Computed values

Q: What does HSE06 give for Li on Al's site in LiAlSi2O6 in C2/c (remark: further charges may be stable)?
A: The trap level Et − Ev (-1/0) is 1.44 eV, the trap depth Ec − Et (-1/0) is 6.10 eV, the trap level Et − Ev (-2/-1) is 1.74 eV and the trap depth Ec − Et (-2/-1) is 5.80 eV.

Task: estimate the DD-RSH-CAM result for a native Ag interstitial in orthorhombic Ag₃AsS₄ in No. 31.
Answer: trap level Et − Ev (-1/+1) 1.72 eV and trap depth Ec − Et (-1/+1) 0.25 eV

Q: What does HSE06 give for a W dopant on a Ta site in tetragonal GaO₆Sr₂Ta in No. 87?
A: The trap level Et − Ev (0/+1) is 3.72 eV, the trap depth Ec − Et (0/+1) is 1.94 eV, the trap level Et − Ev (-1/0) is 4.25 eV and the trap depth Ec − Et (-1/0) is 1.41 eV.

Q: What does r2SCAN with HSE06 band edges give for Cr on Zn's site in Ba2ZnO3 in C2/c?
A: The trap level Et − Ev (+3/+4) is 0.21 eV, the trap depth Ec − Et (+3/+4) is 4.20 eV, the trap level Et − Ev (+2/+3) is 0.93 eV, the trap depth Ec − Et (+2/+3) is 3.48 eV, the trap level Et − Ev (+1/+2) is 2.62 eV and the trap depth Ec − Et (+1/+2) is 1.79 eV.

Task: estimate the r2SCAN+rVV10 with HSE06 band edges result for an In dopant on a Cd site in orthorhombic CdCu₂GeSe₂Te₂ in No. 42.
Answer: trap level Et − Ev (0/+1) 0.59 eV and trap depth Ec − Et (0/+1) 0.02 eV

Task: estimate the HSE06 result for a Ba monovacancy in triclinic Al₂BaO₁₄P₄ in No. 2 (remark: further charges may be stable).
Answer: trap level Et − Ev (-2/0) 1.35 eV and trap depth Ec − Et (-2/0) 6.13 eV

Q: What does HSE06 give for W vacancy in CuInW2O8 in C2/c?
A: The trap level Et − Ev (-5/-4) is 1.44 eV and the trap depth Ec − Et (-5/-4) is 0.24 eV.

Task: estimate the r2SCAN result for Ta on Hf's site next to Y on Zr's site in HfZrO4 in Pc (an ordered alloy) (remark: some electrons of Ta_Hf–Y_Zr(-3) may be the host's own; some electrons of Ta_Hf–Y_Zr(-4) may be the host's own).
Answer: trap level Et − Ev (-4/-3) 4.49 eV